Simulation summary

monoclinic HfO2 (No. 14), F–In defect pair (F_i–In_Hf) by hybrid DFT (HSE06) (remark: In_Hf–F_i(0) can rearrange into a lower defect; the host may rearrange around In_Hf–F_i(0); In_Hf–F_i can rearrange into a lower defect; the host may rearrange around F_i(0); F_i can rearrange into a lower defect) -> binding energy E_b ((In_Hf–F_i)^{0} from In_Hf^{0} + F_i^{0}, energy released on pairing) 1.76 eV
cubic Y2O3 (No. 206), vacancy–Si defect pair (V_O–Si_Y) by hybrid DFT (HSE06) -> binding energy E_b ((Si_Y–V_O)^{+3} from Si_Y^{+1} + V_O^{+2}, energy released on pairing) 0.83 eV, binding energy E_b ((Si_Y–V_O)^{+2} from Si_Y^{+1} + V_O^{+1}, energy released on pairing) 0.51 eV, binding energy E_b ((Si_Y–V_O)^{+1} from Si_Y^{+1} + V_O^{0}, energy released on pairing) 0.70 eV, binding energy E_b ((Si_Y–V_O)^{-1} from Si_Y^{-1} + V_O^{0}, energy released on pairing) 0.94 eV
zinc-blende InP (F-43m), Se on P's site next to Sn on In's site by hybrid DFT (HSE06) -> binding energy E_b (E_F at the VBM, energy released on pairing) -0.53 eV, binding energy E_b (E_F at midgap, energy released on pairing) -0.53 eV, binding energy E_b (E_F at the CBM, energy released on pairing) -0.34 eV, binding energy E_b (neutral pair from neutral constituents, energy released on pairing) -0.34 eV
c-Si, Fe–In defect pair (Fe_i–In_Si) by hybrid DFT (HSE06) -> binding energy E_b ((In_Si–Fe_i)^{+1} from In_Si^{0} + Fe_i^{+1}, energy released on pairing) 0.66 eV, binding energy E_b ((In_Si–Fe_i)^{0} from In_Si^{-1} + Fe_i^{+1}, energy released on pairing) 0.63 eV
w-AlN, N–O defect pair (N_i–O_N) by PBE0 -> binding energy E_b ((O_N–N_i)^{0} from O_N^{+1} + N_i^{-1}, energy released on pairing) 1.26 eV
zinc-blende GaSb (F-43m), Si on Sb's site next to a vacancy of Sb by DFT (r2SCAN) (remark: Si_Sb–v_Sb can rearrange into a lower defect; v_Sb can rearrange into a lower defect) -> binding energy E_b ((Si_Sb–V_Sb)^{0} from Si_Sb^{-1} + V_Sb^{+1}, energy released on pairing) 0.31 eV
wurtzite GaN (P63mc), Fe on Ga's site next to Ge on Ga's site by hybrid DFT (HSE06) -> binding energy E_b (E_F at the VBM, energy released on pairing) 0.01 eV, binding energy E_b (E_F at midgap, energy released on pairing) 0.01 eV, binding energy E_b (E_F at the CBM, energy released on pairing) 0.55 eV, binding energy E_b (neutral pair from neutral constituents, energy released on pairing) 0.99 eV
BN (No. 216), S–C defect pair (S_N–C_B) by hybrid DFT (HSE06) (remark: C_B–S_N(0) can rearrange into a lower defect; C_B–S_N can rearrange into a lower defect) -> binding energy E_b (neutral pair from neutral constituents, energy released on pairing) 2.31 eV
diamond-cubic Ge, N–N defect pair (N_Ge–N_Ge) by hybrid DFT (HSE06) -> binding energy E_b (E_F at the VBM, energy released on pairing) 1.55 eV, binding energy E_b (E_F at midgap, energy released on pairing) 2.16 eV, binding energy E_b (E_F at the CBM, energy released on pairing) 1.42 eV, binding energy E_b (neutral pair from neutral constituents, energy released on pairing) 2.16 eV
C (No. 227), Si–Be defect pair (Si_C–Be_C) by hybrid DFT (HSE06) -> binding energy E_b (E_F at the VBM, energy released on pairing) 2.89 eV, binding energy E_b (E_F at midgap, energy released on pairing) 0.98 eV, binding energy E_b (E_F at the CBM, energy released on pairing) -1.92 eV, binding energy E_b (neutral pair from neutral constituents, energy released on pairing) 2.98 eV
α-quartz SiO2 (No. 154), F–B defect pair (F_O–B_Si) by DFT (r2SCAN) -> binding energy E_b ((B_Si–F_O)^{0} from B_Si^{-1} + F_O^{+1}, energy released on pairing) 3.22 eV
α-SnO (No. 129), vacancy–In defect pair (V_O–In_Sn) by hybrid DFT (HSE06) -> binding energy E_b (E_F at the VBM, energy released on pairing) 0.59 eV, binding energy E_b (E_F at midgap, energy released on pairing) 0.53 eV, binding energy E_b (E_F at the CBM, energy released on pairing) 0.09 eV, binding energy E_b (neutral pair from neutral constituents, energy released on pairing) 0.57 eV
InGaZnO4 (No. 10), Zn–Si defect pair (Zn_Ga–Si_Ga), long-range-ordered alloy by DFT (r2SCAN) -> binding energy E_b ((Si_Ga–Zn_Ga)^{+1} from Si_Ga^{+1} + Zn_Ga^{0}, energy released on pairing) 0.27 eV, binding energy E_b ((Si_Ga–Zn_Ga)^{0} from Si_Ga^{+1} + Zn_Ga^{-1}, energy released on pairing) 0.56 eV
hexagonal GeO2, H–vacancy defect pair (H_i–V_O) by PBE0 (remark: v_O–H_i(+3) may not be converged) -> binding energy E_b ((V_O–H_i)^{+3} from V_O^{+2} + H_i^{+1}, energy released on pairing) -0.78 eV
zinc-blende SiGe (F-43m), Sb on Si's site next to interstitial O, an ordered alloy by hybrid DFT (HSE06) -> binding energy E_b ((Sb_Si–O_i)^{+1} from Sb_Si^{+1} + O_i^{0}, energy released on pairing) -0.06 eV, binding energy E_b ((Sb_Si–O_i)^{-1} from Sb_Si^{+1} + O_i^{0} + 2 e⁻, energy released on pairing) 0.09 eV
CuAu-I ordered InGaAs2 (P-4m2), S on As's site next to a vacancy of Ga, an ordered alloy by DFT (r2SCAN) (remark: v_Ga can rearrange into a lower defect) -> binding energy E_b ((S_As–V_Ga)^{-1} from S_As^{+1} + V_Ga^{-2}, energy released on pairing) 1.12 eV, binding energy E_b ((S_As–V_Ga)^{-2} from S_As^{+1} + V_Ga^{-3}, energy released on pairing) 1.30 eV
monoclinic ZrO2 (P21/c), Nb on Zr's site next to interstitial F by hybrid DFT (HSE06) (remark: Nb_Zr–F_i can rearrange into a lower defect; F_i can rearrange into a lower defect) -> binding energy E_b ((Nb_Zr–F_i)^{0} from Nb_Zr^{+1} + F_i^{-1}, energy released on pairing) 0.28 eV, binding energy E_b ((Nb_Zr–F_i)^{-1} from Nb_Zr^{0} + F_i^{-1}, energy released on pairing) 0.10 eV, binding energy E_b ((Nb_Zr–F_i)^{-2} from Nb_Zr^{-1} + F_i^{-1}, energy released on pairing) -0.01 eV
HfZrO4 (No. 7), Y–La defect pair (Y_Hf–La_Zr), long-range-ordered alloy by PBE0 (remark: the host may rearrange around La_Zr–Y_Hf(+1); the host may rearrange around La_Zr(+1)) -> binding energy E_b ((La_Zr–Y_Hf)^{+1} from La_Zr^{+1} + Y_Hf^{0}, energy released on pairing) 0.85 eV
rock-salt MgO, Al–Al defect pair (Al_Mg–Al_Mg) by PBE0 -> binding energy E_b ((Al_Mg–Al_Mg)^{+2} from Al_Mg^{+1} + Al_Mg^{+1}, energy released on pairing) -0.38 eV
sinoite (Si2N2O), vacancy–O defect pair (V_N–O_N) by DFT (r2SCAN) (remark: v_N can rearrange into a lower defect) -> binding energy E_b ((O_N–V_N)^{+2} from O_N^{+1} + V_N^{+1}, energy released on pairing) -0.56 eV, binding energy E_b ((O_N–V_N)^{0} from O_N^{+1} + V_N^{-1}, energy released on pairing) 2.19 eV, binding energy E_b ((O_N–V_N)^{-1} from O_N^{0} + V_N^{-1}, energy released on pairing) 1.60 eV, binding energy E_b ((O_N–V_N)^{-2} from O_N^{-1} + V_N^{-1}, energy released on pairing) 0.52 eV
wurtzite ZnO (P63mc), N on O's site next to a vacancy of Zn by PBE0 (remark: N_O–v_Zn can rearrange into a lower defect) -> binding energy E_b ((N_O–V_Zn)^{+1} from N_O^{+1} + V_Zn^{0}, energy released on pairing) 4.00 eV, binding energy E_b ((N_O–V_Zn)^{-2} from N_O^{0} + V_Zn^{-2}, energy released on pairing) 0.71 eV
rutile TiO2 (P42/mnm), interstitial H next to interstitial H by hybrid DFT (HSE06) (remark: sensitive to the host's soft mode) -> binding energy E_b (Fermi level at the host's own trapped hole's level, energy released on pairing) 0.01 eV, binding energy E_b (E_F at midgap, energy released on pairing) 0.01 eV, binding energy E_b (Fermi level at the host's own trapped electron's level, energy released on pairing) 0.03 eV, binding energy E_b (neutral pair from neutral constituents, energy released on pairing) 0.03 eV
rutile SnO2, N–N defect pair (N_O–N_O) by hybrid DFT (HSE06) -> binding energy E_b ((N_O–N_O)^{+3} from N_O^{0} + N_O^{+3}, energy released on pairing) 3.44 eV, binding energy E_b ((N_O–N_O)^{+2} from N_O^{0} + N_O^{+2}, energy released on pairing) 2.57 eV, binding energy E_b ((N_O–N_O)^{0} from N_O^{0} + N_O^{0}, energy released on pairing) -0.01 eV, binding energy E_b ((N_O–N_O)^{-1} from N_O^{-1} + N_O^{0}, energy released on pairing) 0.07 eV, binding energy E_b ((N_O–N_O)^{-2} from N_O^{-1} + N_O^{-1}, energy released on pairing) -0.25 eV
hexagonal La2O3 (No. 164), N–Hf defect pair (N_O–Hf_La) by PBE0 (remark: the host may rearrange around Hf_La–N_O(+6); Hf_La–N_O(+6) may not be converged; the host may rearrange around N_O(+5); N_O(+5) may not be converged) -> binding energy E_b ((Hf_La–N_O)^{+6} from Hf_La^{+1} + N_O^{+5}, energy released on pairing) 0.50 eV